Computed values

TaCo6Cu (space group P4/mmm) by EAM (force field) -> unit-cell volume 94.86 Å³, number of formula units Z 1, volume per atom 11.86 Å³
SiO2 (space group P6522) by DFT-PBEsol -> unit cell volume (Z = 6) 328.2 Å³, volume per atom 18.23 Å³